Simulation summary

formula, symmetry, theory, remark, result
Ge2Se5, P41212, r²SCAN+rVV10, -, total magnetic moment 0.00 μB per formula unit
Li2BaCrO4, I-42m, r²SCAN+SOC, another spin order may be lower, total magnetic moment 2.00 μB/formula unit
CdSeO4, Pmn21, r²SCAN+rVV10, -, magnetic moment 0.00 μB/formula unit
Mn2Ni4PtPd, Pmmm, HSE06 hybrid DFT, doubtful: it relaxed to a cell whose proportions differ from the given one's by over 8%; another spin order may be lower, net moment 12.01 μB/formula unit
HoAsO4, I41/amd, r²SCAN+rVV10, 4f moments left out, magnetic moment 0.00 μB per formula unit
Mg2VO3, Immm, r²SCAN+U, -, net magnetic moment 0.00 μB per formula unit
UH2I2Cl2, C2/m, r²SCAN+rVV10, -, total magnetic moment per formula unit 2.00 μB
Cu3Te2S, Cmcm, HSE06 hybrid DFT, -, net magnetic moment per formula unit 0.00 μB
LiMnTe2, P312, r2SCAN meta-GGA, -, net magnetic moment 4.01 μB/formula unit
VWSe2Te2, P3m1, DFT (PBEsol), another spin order may be lower, magnetic moment 0.82 μB per formula unit
NaFeI4, I-4, PBEsol+U, -, net moment per formula unit 0.00 μB
RbNa2NpCl6, R3, r²SCAN+U, -, magnetic moment 4.0 μB/formula unit
MgNi5P3, Cmcm, r2SCAN meta-GGA, -, magnetic moment per formula unit 0.00 μB
LiMg2In, Fm-3m, r2SCAN meta-GGA, -, magnetic moment 0.00 μB per formula unit
Li2MnF5, C2/c, DFT (PBEsol), not the ground state, magnetic moment 4.0 μB/formula unit
TiCuAl, Imma, DFT-LDA, -, total magnetic moment 0.69 μB per formula unit